Crystal	Symmetry	Method	Remark	Result
Ge₄SSeTe₂	R3m	DFT (PBEsol)	-	volume of the conventional unit cell (hexagonal axes) 644.2 Å³; number of formula units Z 3
K₂Po	I4/mmm	DFT-LDA	-	volume of the conventional unit cell 269.5 Å³; number of formula units Z 2
CdMg₅Te₆	C2	PET-MAD-S 1.6 (machine-learned potential)	-	volume of the conventional unit cell 652.5 Å³; number of atoms in the cell 24
B2 CoFe	Pm-3m	DFT (PBEsol)	-	volume of the conventional unit cell 22.04 Å³; number of formula units Z 1
GeSc₂Te₄	R3m	rev-vdW-DF2	-	volume of the conventional unit cell (hexagonal axes, 21 atoms) 606.5 Å³
PtS2	P-3m1	r²SCAN+rVV10	doubtful: it relaxed to a cell whose proportions differ from the given one's by over 8%	volume of the conventional unit cell 56.08 Å³; number of formula units Z 1; volume per atom 18.69 Å³
rock-salt TaC	Fm-3m	DFT (PBEsol)	-	volume of the conventional unit cell (8 atoms) 87.52 Å³; volume per atom 10.94 Å³
Ba₃CuZn₃	C2/m	r²SCAN+rVV10	-	volume of the conventional unit cell (Z = 4) 833.6 Å³
ZrAu₂Al	P6₃/mmc	EAM (force field)	-	volume of the conventional unit cell (Z = 2) 161.8 Å³; volume per atom 20.23 Å³
Cu2PdTe6	P-31m	r²SCAN+rVV10	-	volume of the conventional unit cell (9 atoms) 213.3 Å³
C₄H₈N₂O₄	C2/m	r²SCAN+D3(BJ)	-	volume of the conventional unit cell (36 atoms) 327.0 Å³; volume per atom 9.084 Å³
HfFeGe	P-62m	SevenNet-0 (machine-learned potential)	-	volume of the conventional unit cell 137.7 Å³; number of atoms in the cell 9
Yb₂PdAuSb₂	P-4m2	SevenNet-l3i5 (machine-learned potential)	-	volume of the conventional unit cell 149.5 Å³; number of formula units Z 1
Ti2CN	P4/mmm	PET-OMAD-S (machine-learned potential)	-	volume of the conventional unit cell (4 atoms) 38.20 Å³
Mg₄LaGa₃	P4/mmm	vdW-DF-C09	-	volume of the conventional unit cell 179.1 Å³; number of atoms in the cell 8
InAl₅SbAs₅	Pm	PET-MAD-S 1.6 (machine-learned potential)	-	volume of the conventional unit cell 297.8 Å³; number of atoms in the cell 12
BaSb₃	C2/m	r²SCAN+rVV10	-	volume of the conventional unit cell 556.8 Å³; number of formula units Z 4; volume per atom 34.80 Å³
Ga₂AlPAs₂	Imm2	r2SCAN meta-GGA	-	volume of the conventional unit cell 263.3 Å³; number of atoms in the cell 12
CuInBr2I2	P2/m	MACE-MPA-0+D3(BJ) (machine-learned potential)	-	volume of the conventional unit cell 177.3 Å³; number of atoms in the cell 6; volume per atom 29.55 Å³
Ag₃In₄	Amm2	PET-MAD-S 1.6 (machine-learned potential)	-	volume of the conventional unit cell (Z = 2) 302.2 Å³
MoAl₂Cu	P4/mmm	EAM (force field)	doubtful: it relaxed to a cell whose proportions differ from the given one's by over 8%	volume of the conventional unit cell 64.15 Å³; number of formula units Z 1
Pb₂Bi₂Se₅	P-3m1	r²SCAN+rVV10	-	volume of the conventional unit cell 260.6 Å³; number of atoms in the cell 9
Fe₂Ti₄N₃	P4/mmm	DFT (PBEsol)	-	volume of the conventional unit cell (Z = 1) 91.44 Å³; volume per atom 10.16 Å³
HgSbAs	R3m	rev-vdW-DF2	-	volume of the conventional unit cell (hexagonal axes) 258.8 Å³; number of atoms in the cell 9; volume per atom 28.76 Å³